First-principles data

According to r2SCAN, ordered Ba0.25Sr0.75F2 (Pm-3m, #221) (evaluated at temperature T = 300 K) has a κ_lat of 5.6 W m-1 K-1, an isotopically pure lattice thermal conductivity of 5.6 W m-1 K-1, a phonon thermal conductivity for a grain size of 100 nm of 3.8 W m-1 K-1, a thermal diffusivity of the lattice of 2.5 mm²/s, a CV of 2.22 MJ/(m³ K) and a heat-capacity-weighted mean anharmonic linewidth relative to frequency (%) of 2.7.

According to r²SCAN+U, Cr2 O11 P3 (C2/c, #15) (evaluated at temperature T = 300 K) has a κ_lat of 5.3 W m-1 K-1, an isotopically pure lattice thermal conductivity of 5.3 W m-1 K-1, a phonon thermal conductivity for a grain size of 100 nm of 3.4 W m-1 K-1, a thermal diffusivity of the lattice of 2.4 mm²/s, a CV of 2.20 MJ/(m³ K) and a heat-capacity-weighted mean anharmonic linewidth relative to frequency (%) of 1.6.